{"formula": "Na2Ru3O8", "sg": "C2/m", "xc": "r²SCAN", "m*h,b [m₀]": 0.99, "hole effective mass along c [m₀]": 2.4, "hole effective mass perpendicular to the bc plane [m₀]": 30}
{"formula": "Sc2SSe2", "sg": "Immm", "case": "at 2 GPa", "xc": "r²SCAN", "longest center-to-vertex distance in the Sc coordination polyhedron [angstrom]": 2.686, "dilatation ΔV/V [%]": -3.428}
{"formula": "monoclinic CuAl (001) on orthorhombic Sr3Sn2O7 (100)", "xc": "r²SCAN+rVV10", "minimum atom–atom distance between film and substrate [angstrom]": 1.82, "interface dipole potential step ΔV [eV]": 2.73}
{"formula": "CaP", "sg": "P-62m", "xc": "r²SCAN", "maximum thickness-shear electromechanical coupling coefficient k² [%]": 0.3, "maximum effective transverse piezoelectric coefficient e31,f [C/m2]": 0.13, "energy harvesting figure of merit in the optimum orientation [GPa]": 0.2}